Calculated properties

[r2SCAN] ordered Mg0.5Zn0.5O (space group R-3m), 300 K: cubic anharmonicity of the forces at classical thermal amplitudes as a percentage of the harmonic term = 16, percent 4-phonon contribution to τ⁻¹ of heat-carrying phonons = 11, percentage of lattice thermal conductivity from wave-like tunnelling = 4